DFT results

| crystal | space group | system | functional | mean isomer shift against α-iron [mm/s] |
|---|---|---|---|---|
| C$_{11}$H$_6$Fe$_3$N$_2$O$_8$S$_2$ | P$\bar{1}$, No. 2 | Fe-57 Mossbauer data | r2SCAN+rVV10 | -0.20 |
| FeSi2 | Cmce | 57Fe Mössbauer spectrum | r²SCAN | 0.01 |
| α-FeP$_4$ | - | Fe-57 Mossbauer data | r²SCAN | 0.09 |